{"formula": "Sr2MgNi3Sn4", "sg": "P-4m2, tetragonal", "xc": "DFT (r2SCAN)", "unit cell volume (10 atoms) [Å³]": 221.0, "volume per atom [Å³]": 22.10}
{"formula": "WCu2In", "sg": "P4/mmm, tetragonal", "xc": "PET-MAD-S 1.6 (machine-learned potential)", "unit cell volume (4 atoms) [Å³]": 59.89}
{"formula": "TlGaF6", "sg": "R-3", "xc": "hybrid DFT (HSE06)", "unit cell volume (hexagonal axes, Z = 3) [Å³]": 343.6}
{"formula": "CdPbTe2", "sg": "P-4m2, tetragonal", "xc": "PET-OMAD-S (machine-learned potential)", "unit cell volume [Å³]": 160.4, "number of formula units Z": 1, "volume per atom [Å³]": 40.10}
{"formula": "Li2VNbO6", "sg": "Amm2, orthorhombic", "xc": "AM05", "unit cell volume [Å³]": 266.4, "number of atoms in the cell": 20}
{"formula": "K13Sc24S40", "sg": "R-3m, rhombohedral", "xc": "r2SCAN+rVV10", "unit cell volume (hexagonal axes, Z = 3) [Å³]": 5161}
{"formula": "PbMg3SeTe3", "sg": "Pmm2, orthorhombic", "xc": "DFT (r2SCAN)", "unit cell volume [Å³]": 279.8, "number of atoms in the cell": 8}
{"formula": "Cs2TlAgBr6", "sg": "Fm-3m", "xc": "rev-vdW-DF2", "unit cell volume [Å³]": 1376, "number of atoms in the cell": 40}
{"formula": "CoAu3Ni3", "sg": "Imm2", "xc": "EAM (force field)", "unit cell volume [Å³]": 191.5, "number of formula units Z": 2}
{"formula": "CsGaOSe", "sg": "Pmm2, orthorhombic", "xc": "r2SCAN+D4", "unit cell volume [Å³]": 100.7, "number of formula units Z": 1, "volume per atom [Å³]": 25.17}
{"formula": "PdPtSe2", "sg": "Pmmm, orthorhombic", "xc": "MS-PBEl", "unit cell volume (Z = 1) [Å³]": 86.95}
{"formula": "Au15AgSn4", "sg": "P4/mmm, tetragonal", "xc": "HISS", "unit cell volume [Å³]": 371.3, "number of atoms in the cell": 20}